Within r2SCAN with HSE06 band edges, Sb incorporated on the Sn sublattice in triclinic SrZnSn(PO4)2 in P-1, #2 (remark: further charges may be stable) is found to have an emission width at 300 K (hole capture at charge -1) of 0.68 eV.